{"formula": "Nb₄AlC₃ MAX phase", "xc": "r²SCAN", "volume [Å^3/atom]": 13.0}
{"formula": "film of crystalline PdRe on amorphous ZrO₂", "xc": "r2SCAN with HSE06 band edges", "remark": "a learned potential made the glass; doubtful", "p-type barrier height [eV]": 3.466}
{"formula": "tetragonal copper zinc telluride (CuZnTe₂)", "sg": "I-42d", "xc": "r2SCAN+rVV10", "interband ε2 at 3 eV": 1.2, "interband ε2 at 5 eV": 13}
{"formula": "orthorhombic Be₂PN₃", "sg": "Cmc2₁", "case": "S replacing N (S_N), on the 8b lattice site at 0.16, 0.17, 0.38", "xc": "r2SCAN with HSE06 band edges", "(+/0) CTL above the VBM [eV]": 5.08, "(+/0) CTL below the CBM [eV]": 1.25, "(0/−) CTL above the VBM [eV]": 5.14, "(0/−) CTL below the CBM [eV]": 1.19, "(−/3−) CTL above the VBM [eV]": 5.87, "(−/3−) CTL below the CBM [eV]": 0.46}
{"formula": "YSc6Mg", "sg": "P-6m2", "xc": "r²SCAN", "reflectance at 450 nm [%]": 58, "reflectance at 550 nm [%]": 54, "reflectance at 633 nm [%]": 53, "reflectance at 650 nm [%]": 53}
{"formula": "Ca2GaNbO6", "sg": "P21/c", "case": "at 600 K", "xc": "r²SCAN", "frequency ω at which the normalized cumulative κL reaches 50% [cm-1]": 88, "frequency ω at which the normalized cumulative κL reaches 90% [cm-1]": 278}
{"formula": "tetragonal titanium vanadium germanide (Ti₄VGe₃)", "sg": "I4/mcm", "case": "(110)-oriented surface", "xc": "r²SCAN", "surface energy per unit area [J/m²]": 2.05}
{"formula": "Ag2ZnSiSe4", "sg": "I-4", "xc": "r2SCAN + spin-orbit coupling", "undoped electrical conductivity over relaxation time along the a axis at 900 K [×10¹⁸ per Ω m s]": 0.0024, "undoped electrical conductivity over relaxation time along the c axis at 900 K [×10¹⁸ per Ω m s]": 0.0024}
{"formula": "monoclinic barium manganese iron fluoride (BaMnFeF₇)", "sg": "P2₁/c", "xc": "HSE06", "high-frequency dielectric constant": 2.51, "n": 1.58, "birefringence δ": 0.021, "normal-incidence reflectance below the band gap": 0.051, "αel [Å³ per formula unit]": 11.0}
{"formula": "ZrTa2W", "sg": "P4/mmm", "xc": "r²SCAN", "mean Zr Bader volume [Å3]": 16.6, "mean Ta Bader volume [Å3]": 19.1, "mean W Bader volume [Å3]": 19.6}
{"formula": "orthorhombic Ba₄GeTeIBr", "sg": "Imma", "case": "Imma ordering, 50% unlike pairs", "xc": "SevenNet-l3i5 (machine-learned potential)", "energy difference ΔE with respect to the P2/m ordered configuration [meV/atom]": -0.262}
{"formula": "tetragonal sodium uranium sulfide (Na₄US₅)", "sg": "I4/m", "xc": "r2SCAN shifted to the HSE06 gap", "calculated blueshift of the absorption onset from the bandgap [eV]": 0.11, "direct-transition absorption onset at α = 10 × 10⁴ cm⁻¹ [eV]": 2.37, "absorption coefficient at 589 nm from direct transitions [per μm]": 0.00, "limiting efficiency of a 0.5-micrometre-thick solar cell based on the direct absorption spectrum [%]": 17.6}
{"formula": "tetragonal Ca-Zr-Ir compound Ca₁₃Zr₂Ir₂", "sg": "I4/mmm", "xc": "r²SCAN", "magnetic moment [μB/atom]": 0.07}
{"formula": "monoclinic W₂SeTe₃", "sg": "P2₁/m", "case": "two-dimensional crystal, 1 monolayer", "xc": "evGW0@PBEsol", "calculated band-gap energy [eV]": 1.93}
{"formula": "triclinic BaCu₂P₂Se₆", "sg": "P-1", "xc": "HSE06", "calculated band-gap energy [eV]": 2.00}
{"formula": "monoclinic RbLiSO₄ (lithium rubidium sulfate)", "sg": "P2₁/c", "case": "electron carriers", "xc": "r2SCAN + spin-orbit coupling", "peak thermoelectric power factor per relaxation time at room temperature [×10¹⁰ W/(m K² s)]": 3.2, "peak thermoelectric power factor per relaxation time at 600 K [×10¹⁰ W/(m K² s)]": 8.7, "peak thermoelectric power factor per relaxation time at 900 K [×10¹⁰ W/(m K² s)]": 16}
{"formula": "rhombohedral magnesium zinc selenide (MgZnSe₂)", "sg": "R3m", "case": "electron carriers", "xc": "r2SCAN + spin-orbit coupling", "thermoelectric power (TEP) at room temperature with doping of 1e+18 per cubic centimetre [μV/K]": -264, "thermoelectric power (TEP) at room temperature with doping of 1e+19 per cubic centimetre [μV/K]": -100, "thermoelectric power (TEP) at room temperature with doping of 1e+20 per cubic centimetre [μV/K]": -26}
{"formula": "tetragonal PtB (platinum monoboride)", "sg": "I4/mmm", "xc": "r²SCAN", "mean Pt Bader volume [Å3]": 20.0, "mean B Bader volume [Å3]": 7.3}
{"formula": "LiLaPH", "sg": "P4/nmm", "xc": "r²SCAN", "size of the La NMR quadrupolar coupling CQ [MHz]": 58.0, "highest NQR transition frequency for La [MHz]": 12.4, "Vzz(P) [×10²¹ V/m²]": 2.33, "electric field gradient asymmetry η at the phosphorus nucleus": 0.00, "Vzz(H) [×10²¹ V/m²]": 0.00}
{"formula": "monoclinic LaMn₄O(BO₃)₃", "sg": "Cm", "xc": "r2SCAN + spin-orbit coupling", "MAE/V [MJ/m³]": 0.18, "magnetocrystalline anisotropy (MCA) [meV per magnetic atom]": 0.059}
{"formula": "orthorhombic Tm-Rh-Ga compound Tm₃Rh₃Ga₈", "sg": "Immm", "xc": "r²SCAN", "nearest-neighbour spacing d(Ga–Ga) [Å]": 2.51, "nearest-neighbour Rh–Ga distance [Å]": 2.53, "nearest-neighbour Tm–Rh distance [Å]": 2.91, "nearest-neighbour Tm–Ga distance [Å]": 3.00}
{"formula": "tetragonal yttrium zirconium antimonide (YZrSb)", "sg": "P4/nmm", "xc": "SevenNet-0 (machine-learned potential)", "remark": "without LO-TO splitting", "maximum zone-center phonon frequency (no LO-TO splitting) [cm-1]": 144}
{"formula": "tetragonal TmBi₂O₄Cl", "sg": "P4/mmm", "xc": "r2SCAN + spin-orbit coupling", "intrinsic conductivity normalised by the relaxation time τ at 900 K [×10¹⁸ per Ω m s]": 0.00013}
{"formula": "tetragonal calcium nickel rhodium silicide (Ca₂Ni₃RhSi₄)", "sg": "P-4m2", "xc": "r²SCAN", "ρλ figure of merit along the worst transport axis [×10⁻¹⁶ Ω m²]": 39.4}